compound	space group	case	theory	exciton binding energy (lowest direct state) [eV]	E_opt (first bright exciton) [eV]	refractive index at 589 nm including excitonic effects
As₂SO₂	C2	+1.5% biaxial strain parallel to (001)	HSE06+BSE	0.775	3.262	2.399